Simulation summary

ordered Ag3HgZr0.5Ti0.5Nb3O12 [#146] | r²SCANh | calculated band gap 2.5 eV
NaBaTiBiO6 [#216], biaxially strained by +0.5% in the (001) plane | HSE06 (remark: doubtful: two programs disagree under PBEsol) | calculated band gap 2.3 eV
Ac2MgCrO6 [#14] | r²SCAN+U | calculated band gap 0.8 eV
Cs2FeH8 [I-42m] | HSE06 | calculated band gap 4.3 eV